Simulation summary

| Crystal | Space group | Theory | Energy above hull [meV/atom] | Cohesive energy [eV/atom] | States at Fermi level [per eV per atom] | Unenhanced Sommerfeld coefficient [mJ/(mol K²)] | Density [g/cm³] |
|---|---|---|---|---|---|---|---|
| CaLaIn2 | P4/mmm | r2SCAN | 18 | 3.31 | 0.52 | 4.88 | 5.65 |